| Crystal | Symmetry | Theory | Result | experiment |
|---|---|---|---|---|
| Rh₅Si₂SnY₂ | P4/mbm, tetragonal | r2SCAN meta-GGA | energy above hull 32 meV/atom; cohesive energy 5.80 eV/atom; states at Fermi level 0.44 per eV per atom; unenhanced Sommerfeld coefficient 10.4 mJ/(mol K²); density 8.64 g/cm³; formation energy with spin-orbit coupling -0.990 eV/atom | - |
| CaCuLaNi | Amm2, orthorhombic | r2SCAN meta-GGA | energy above hull 29 meV/atom; cohesive energy 3.80 eV/atom; states at Fermi level 0.77 per eV per atom; unenhanced Sommerfeld coefficient 7.28 mJ/(mol K²); density 5.38 g/cm³ | - |
| Ge₂Ni₈P | Immm, orthorhombic | r2SCAN meta-GGA | energy above hull 59 meV/atom; cohesive energy 4.68 eV/atom; states at Fermi level 0.53 per eV per atom; unenhanced Sommerfeld coefficient 13.9 mJ/(mol K²); density 8.66 g/cm³ | - |
| Co5Ni2Pt | Pmmn | r2SCAN meta-GGA | energy above hull 32 meV/atom; cohesive energy 4.87 eV/atom; states at Fermi level 0.65 per eV per atom; unenhanced Sommerfeld coefficient 12.24 mJ/(mol K²); density 11.15 g/cm³; formation energy with spin-orbit coupling -0.038 eV/atom | - |
| La3Ni3Ir | Cmcm | r2SCAN meta-GGA | energy above hull 55 meV/atom; cohesive energy 5.09 eV/atom; states at Fermi level 0.70 per eV per atom; unenhanced Sommerfeld coefficient 11.55 mJ/(mol K²); density 9.01 g/cm³; formation energy with spin-orbit coupling -0.392 eV/atom | - |
| Ag₂Y₂Zn₃ | C2/m, monoclinic | r2SCAN meta-GGA | energy above hull 58 meV/atom; cohesive energy 2.95 eV/atom; states at Fermi level 0.49 per eV per atom; unenhanced Sommerfeld coefficient 8.12 mJ/(mol K²); density 7.08 g/cm³ | - |
| CaGaIr₂Si | P4/nmm, tetragonal | r2SCAN meta-GGA | energy above hull 0.0 meV/atom; cohesive energy 5.67 eV/atom; states at Fermi level 0.29 per eV per atom; unenhanced Sommerfeld coefficient 3.45 mJ/(mol K²); density 10.07 g/cm³; formation energy with spin-orbit coupling -0.877 eV/atom | - |
| Ce₃FeSe₈Tl₃ | R3̄m, rhombohedral | r2SCAN+rVV10 | energy above hull 104 meV/atom; cohesive energy 4.35 eV/atom; states at Fermi level 0.93 per eV per atom; unenhanced Sommerfeld coefficient 33.0 mJ/(mol K²); density 6.22 g/cm³; formation energy with spin-orbit coupling -1.222 eV/atom | - |
| Fe₈GeZr₃ | R3m, rhombohedral | r2SCAN meta-GGA | energy above hull 115 meV/atom; cohesive energy 5.01 eV/atom; states at Fermi level 0.38 per eV per atom; unenhanced Sommerfeld coefficient 10.7 mJ/(mol K²); density 7.63 g/cm³ | - |
| B₁₆Ni₅ | Pmma, orthorhombic | r2SCAN meta-GGA | energy above hull 77 meV/atom; cohesive energy 5.87 eV/atom; states at Fermi level 0.23 per eV per atom; unenhanced Sommerfeld coefficient 11.3 mJ/(mol K²); density 5.03 g/cm³ | - |
| AlYZn | Pnma, orthorhombic | r2SCAN meta-GGA | energy above hull 0.0 meV/atom; cohesive energy 3.58 eV/atom; states at Fermi level 0.44 per eV per atom; unenhanced Sommerfeld coefficient 3.12 mJ/(mol K²); density 4.92 g/cm³ | - |
| O₂S₃Sb₃ | I4/mmm, tetragonal | r2SCAN+rVV10 | energy above hull 110 meV/atom; cohesive energy 3.59 eV/atom; states at Fermi level 0.014 per eV per atom; unenhanced Sommerfeld coefficient 0.24 mJ/(mol K²); density 5.42 g/cm³; formation energy with spin-orbit coupling -0.665 eV/atom | - |
| Ge₄LaPd₄Sr | P4/mmm, tetragonal | r2SCAN meta-GGA | energy above hull 4 meV/atom; cohesive energy 4.57 eV/atom; states at Fermi level 0.50 per eV per atom; unenhanced Sommerfeld coefficient 11.8 mJ/(mol K²); density 7.96 g/cm³ | - |
| TiYZn₄ | F4̄3m, cubic | r2SCAN meta-GGA | energy above hull 69 meV/atom; cohesive energy 2.75 eV/atom; states at Fermi level 0.51 per eV per atom; unenhanced Sommerfeld coefficient 7.20 mJ/(mol K²); density 6.50 g/cm³ | - |
| Mn2IrSi | I-4m2 | r2SCAN meta-GGA | energy above hull 100 meV/atom; cohesive energy 5.03 eV/atom; states at Fermi level 0.46 per eV per atom; unenhanced Sommerfeld coefficient 4.36 mJ/(mol K²); density 10.38 g/cm³; formation energy with spin-orbit coupling -0.463 eV/atom | - |
| Ba₃In₄Pd₄ | I4̄3m, cubic | r2SCAN meta-GGA | energy above hull 53 meV/atom; cohesive energy 3.56 eV/atom; states at Fermi level 0.50 per eV per atom; unenhanced Sommerfeld coefficient 12.9 mJ/(mol K²); density 7.26 g/cm³ | - |
| BaMnP | P4/nmm, tetragonal | r2SCAN+rVV10 | energy above hull 41 meV/atom; cohesive energy 4.00 eV/atom; states at Fermi level 0.32 per eV per atom; unenhanced Sommerfeld coefficient 2.28 mJ/(mol K²); density 4.51 g/cm³ | - |
| Ni₁₅O₁₆ | R3̄m, rhombohedral | r2SCAN+U | energy above hull 33 meV/atom; states at Fermi level 0.17 per eV per atom; unenhanced Sommerfeld coefficient 12.4 mJ/(mol K²); density 6.54 g/cm³ | - |
| F₁₂K₄NaZn₃ | Im3̄m, cubic | r2SCAN meta-GGA | energy above hull 0.0 meV/atom; cohesive energy 3.73 eV/atom; states at Fermi level 0.31 per eV per atom; unenhanced Sommerfeld coefficient 14.6 mJ/(mol K²); density 3.69 g/cm³ | - |
| La₅Sb₂ | C2/c, monoclinic | r2SCAN+rVV10 | energy above hull 88 meV/atom; cohesive energy 4.67 eV/atom; states at Fermi level 0.72 per eV per atom; unenhanced Sommerfeld coefficient 11.97 mJ/(mol K²); density 6.45 g/cm³; formation energy with spin-orbit coupling -0.849 eV/atom | - |
| TaPd2Zn | P4/mmm | r2SCAN meta-GGA | energy above hull 34 meV/atom; cohesive energy 4.86 eV/atom; states at Fermi level 0.46 per eV per atom; unenhanced Sommerfeld coefficient 4.32 mJ/(mol K²); density 12.73 g/cm³; formation energy with spin-orbit coupling -0.448 eV/atom | - |
| RbCuCrTeSeS | P21/m | r2SCAN meta-GGA | energy above hull 31 meV/atom; cohesive energy 3.47 eV/atom; states at Fermi level 0.26 per eV per atom; unenhanced Sommerfeld coefficient 3.66 mJ/(mol K²); density 4.93 g/cm³; formation energy with spin-orbit coupling -0.818 eV/atom | - |
| AgCa₄Mg₃ | P4/mmm, tetragonal | r2SCAN meta-GGA | energy above hull 42 meV/atom; cohesive energy 2.16 eV/atom; states at Fermi level 0.79 per eV per atom; unenhanced Sommerfeld coefficient 14.88 mJ/(mol K²); density 2.39 g/cm³ | - |
| In₂La₇Pt₂ | Imm2, orthorhombic | r2SCAN meta-GGA | energy above hull 80 meV/atom; cohesive energy 4.66 eV/atom; states at Fermi level 1.02 per eV per atom; unenhanced Sommerfeld coefficient 26.4 mJ/(mol K²); density 7.42 g/cm³; formation energy with spin-orbit coupling -0.680 eV/atom | - |
| CuGa₂LaNi₄ | R3̄m, rhombohedral | r2SCAN meta-GGA | energy above hull 66 meV/atom; cohesive energy 4.35 eV/atom; states at Fermi level 0.45 per eV per atom; unenhanced Sommerfeld coefficient 8.48 mJ/(mol K²); density 8.17 g/cm³ | - |
| Ca4Ag2Ge | R-3m | r2SCAN meta-GGA | energy above hull 113 meV/atom; cohesive energy 2.94 eV/atom; states at Fermi level 0.29 per eV per atom; unenhanced Sommerfeld coefficient 4.76 mJ/(mol K²); density 3.86 g/cm³ | - |
| Ag₂In | C2/c, monoclinic | r2SCAN meta-GGA | energy above hull 12 meV/atom; cohesive energy 2.76 eV/atom; states at Fermi level 0.29 per eV per atom; unenhanced Sommerfeld coefficient 2.04 mJ/(mol K²); density 9.68 g/cm³ | - |
| Ba₂Ca₂Mg₁₅ | R3̄m, rhombohedral | r2SCAN meta-GGA | energy above hull 35 meV/atom; cohesive energy 1.84 eV/atom; states at Fermi level 0.54 per eV per atom; unenhanced Sommerfeld coefficient 24.1 mJ/(mol K²); density 2.21 g/cm³ | - |
| FePRu | Pnma, orthorhombic | r2SCAN meta-GGA | energy above hull 33 meV/atom; cohesive energy 5.18 eV/atom; states at Fermi level 0.51 per eV per atom; unenhanced Sommerfeld coefficient 3.63 mJ/(mol K²); density 8.82 g/cm³ | - |
| B₂Ce₄N₅ | C2/m, monoclinic | r2SCAN meta-GGA | energy above hull 0.0 meV/atom; cohesive energy 6.33 eV/atom; states at Fermi level 0.59 per eV per atom; unenhanced Sommerfeld coefficient 15.3 mJ/(mol K²); density 7.18 g/cm³ | B2Ce4N5 (monoclinic): density 7.03 g/cm³ (calculated from X-ray cell) |
| YNi2Si | Pnma | r2SCAN meta-GGA | energy above hull 1 meV/atom; cohesive energy 5.24 eV/atom; states at Fermi level 0.46 per eV per atom; unenhanced Sommerfeld coefficient 4.32 mJ/(mol K²); density 6.47 g/cm³ | - |
| Ge₃IrSr₃ | Cmcm, orthorhombic | r2SCAN meta-GGA | energy above hull 90 meV/atom; cohesive energy 4.07 eV/atom; states at Fermi level 0.45 per eV per atom; unenhanced Sommerfeld coefficient 7.49 mJ/(mol K²); density 6.43 g/cm³; formation energy with spin-orbit coupling -0.617 eV/atom | - |